First-principles data

When Co₂NiGaSn₂ (space group Cmmm) is calculated with r2SCAN meta-GGA, the conventional cell volume (Z = 2) is 194.9 Å³ and the volume per atom is 16.24 Å³.
When CaAl₂C₂ (space group P3̄m1) is calculated with r2SCAN meta-GGA, the unit cell volume (Z = 1) is 64.89 Å³.
We ran SCAN+rVV10 on Na2ScCl5 (space group P4/mmm) and found that its unit cell volume (Z = 1) is 227.0 Å³.
We ran rev-vdW-DF2 on Pb₂OSe (space group P4̄m2) and found that its cell volume V is 95.74 Å³, its number of formula units Z is 1 and its volume per atom is 23.94 Å³.
When Sc3Y2GaN6 (space group P3m1) is calculated with r2SCAN meta-GGA, the volume of the conventional unit cell is 173.0 Å³, the number of atoms in the cell is 12 and the volume per atom is 14.42 Å³.
When CdZn₃Te₄ (space group P4̄3m) is calculated with HSEsol, the unit cell volume is 235.3 Å³, the number of formula units Z is 1 and the volume per atom is 29.41 Å³.
We ran PBEsol+D3 on Ga₂AlP₂Sb (space group P3m1) and found that its volume of the unit cell is 136.2 Å³ and its number of formula units Z is 1.
When CrCo5 (space group Pm) is calculated with SevenNet-0 (machine-learned potential), the unit-cell volume (6 atoms) is 63.59 Å³.
We ran DFT (PBE) on half-Heusler ThNiSn and found that its cell volume V (12 atoms) is 285.6 Å³.
We ran r2SCAN meta-GGA on Pr₂Pd₃Ge₅ (space group Ibam) and found that its conventional cell volume is 769.6 Å³ and its number of atoms in the cell is 40.
We ran MACE-MPA-0 (machine-learned potential) on Pb₂HfSnO₆ (space group I4mm) and found that its unit cell volume (Z = 2) is 287.7 Å³.
We ran DFT (PBE) on ordered LiAlSi₀.₅Ge₁.₅O₆ (space group P1) and found that its cell volume V (20 atoms) is 215.8 Å³.
When Sr₂WTiO₆ (space group C2/m) is calculated with TM, the cell volume is 248.7 Å³ and the number of formula units Z is 2.
When Ba₂SbS₃ (space group Immm) is calculated with r2SCAN+rVV10, the unit cell volume (12 atoms) is 350.4 Å³.
When La₃In₂ (space group Immm) is calculated with mBEEF, the cell volume is 317.8 Å³, the number of formula units Z is 2 and the volume per atom is 31.78 Å³.
We ran PET-OMAD-S (machine-learned potential) on Sc2AlInN4 (space group Pm) and found that its unit cell volume is 107.5 Å³, its number of formula units Z is 1 and its volume per atom is 13.44 Å³.
We ran r2SCAN meta-GGA on TiNbCu₂Si₄ (space group P4mm) and found that its unit cell volume is 110.2 Å³ and its number of formula units Z is 1.
When SnS₂ (space group P2₁) is calculated with HSE06 hybrid DFT, the volume of the conventional unit cell is 369.6 Å³, the number of atoms in the cell is 12 and the volume per atom is 30.80 Å³.
We ran SevenNet-0 (machine-learned potential) on TiIrSi (space group Pnma) and found that its cell volume V (Z = 4) is 176.2 Å³.
When half-Heusler YNiSb is calculated with PET-OMat-S (machine-learned potential), the cell volume V (Z = 4) is 256.6 Å³.
We ran rev-vdW-DF2 on Cd₅PbS₃Se₃ (space group P3m1) and found that its conventional cell volume is 353.4 Å³ and its number of atoms in the cell is 12.
We ran PBE+U on Sr₃Nb₂CrO₉ (space group P3̄m1) and found that its volume of the conventional unit cell is 197.0 Å³ and its number of formula units Z is 1.
When C4H10N4O2 (space group P-1) is calculated with r2SCAN+rVV10, the conventional cell volume is 322.0 Å³ and the number of atoms in the cell is 40.
We ran r2SCAN meta-GGA on Hf₂TlN (space group R3m) and found that its volume of the unit cell (hexagonal axes) is 202.6 Å³ and its number of atoms in the cell is 12.
We ran DFT (PBEsol) on BeMgCd₂Te₄ (space group Cm) and found that its volume of the unit cell (16 atoms) is 489.7 Å³.
We ran DFT (PBE) on hcp Zn (space group P63/mmc) and found that its volume of the unit cell is 30.63 Å³, its number of atoms in the cell is 2 and its volume per atom is 15.32 Å³.
When Mg2ZnO3 (space group Immm) is calculated with DFT (PBEsol), the unit cell volume is 113.7 Å³ and the number of atoms in the cell is 12.
We ran r2SCAN meta-GGA on CsNaLi₂Sn₂S₄ (space group Cm) and found that its unit cell volume is 551.3 Å³ and its number of formula units Z is 2.
We ran r2SCAN meta-GGA on HoZn₅ (space group P6₃/mmc) and found that its volume of the conventional unit cell (36 atoms) is 592.6 Å³.
We ran r2SCAN+rVV10 on CaVOS2 (space group C2/m) and found that its cell volume V (Z = 4) is 320.0 Å³.
We ran SevenNet-0 (machine-learned potential) on GeSi2C2Sn (space group P3m1) and found that its unit-cell volume is 93.92 Å³, its number of formula units Z is 1 and its volume per atom is 15.65 Å³.
We ran r2SCAN+D3(BJ) on tetragonal SiS2 (space group I-42d) and found that its cell volume V is 258.4 Å³, its number of atoms in the cell is 12 and its volume per atom is 21.53 Å³.